DFT results

r²SCAN run on LiLa2Pt4Si3 (space group P-4m2) finished: interband ε2 (0.5 eV) = 55, interband ε2 (0.75 eV) = 49, interband ε2 (1 eV) = 28, interband ε2 (1.25 eV) = 19, interband ε2 (1.5 eV) = 20, interband ε2 (2 eV) = 14
r²SCAN run on Tl4Cu3F10 (space group I4/mmm) finished: states at Fermi level with spin-orbit coupling = 0.13 per eV per atom
r²SCAN run on SrBiO(AsO4) (space group P-1), calculated at 600 K finished: frequency below which heat is carried in 100 nm grains (50%) = 45 cm-1, frequency below which heat is carried in 100 nm grains (90%) = 407 cm-1
r2SCAN+U run on InGa2NpI6 (space group R3) finished: volume = 44.0 Å³/atom
r²SCAN run on Ga2SnO4 (space group Ama2) finished: elastic constant (C44) = 6.0 GPa, elastic constant (C55) = 37.8 GPa, elastic constant (C66) = 27.7 GPa
r²SCAN run on Tb2InGe2 (space group P4/mbm) finished: interband ε2 (3 eV) = 20, interband ε2 (5 eV) = 8.0
r²SCAN run on Li2SnTeO6 (space group Pnn2) finished: energy above hull = 0.0 meV/atom, cohesive energy = 4.32 eV/atom, density = 5.41 g/cm³, formation energy with spin-orbit coupling = -1.737 eV/atom
r²SCAN run on Fe3Al (space group Pm-3n) finished: density of states within about 0.4 eV of the Fermi level = 0.567 states/eV per atom, spin polarisation near the Fermi level = -33.32 %, largest spin moment on one atom = 2.648 μB; vs experiment: Fe3Al (phase not stated): ordered moment = 1.46 μB (for Fe, Fe_A site, simple-cubic sublattice, neutron diffraction)
r2SCAN+rVV10 run on Ba2GeAs2 (space group P21/c), at 300 K finished: frequency below which heat is carried (50%) = 33 cm-1, frequency below which heat is carried (90%) = 80 cm-1
r²SCAN run on Zr2Ta4Al3C3 (space group C2/c) finished: mean Bader basin volume (Zr) = 14.7 Å³, mean Bader basin volume (Ta) = 15.3 Å³, mean Bader basin volume (Al) = 18.5 Å³, mean Bader basin volume (C) = 11.7 Å³
HSE12s run on PdAl (space group P213), +1.5% shear strain between [110] and [001] finished: density of states within about 0.2 eV of the Fermi level = 0.212 states/eV per atom, energy relative to the unstrained cell = 0.817 meV/atom, shear stress = 1.123 GPa
WC run on alpha-AgGaO2, (0001) in-plane biaxial strain of +2.25% finished: theoretical smallest direct gap = 1.788 eV; vs experiment: unstrained AgGaO2 (β, cristobalite structure, Pna21): band gap = 2.18 eV
r2SCAN+rVV10 with HSE06 band edges run on P-4m2 AlInAs2(112) [zincblende (110)] on Fm-3m KI(100), fit 2 finished: valence offset (film less substrate) = 1.26 eV, conduction offset (film less substrate) = -2.05 eV
r2SCAN+U run on Ag3NiNbO5 (space group P4mm) finished: largest atomic moment = 1.62 μB, magnetisation = 0.00 T, size of the spin polarisation at Fermi level = 0.00 %, lead of parallel spins over the best other order = -6 meV per magnetic atom
r²SCAN run on Zn4S2SeTe (space group Amm2) finished: lowest optical phonon at the zone centre (negative if imaginary) = 50.38 cm⁻¹
r²SCAN run on Rb5PuO6 (space group C2/m) finished: effective density of valence states at 300 K = 4.5e+20 per cm³, distance to the next valence band of its spin = 0.00 eV, distance to the valence top of the other spin = 0.04 eV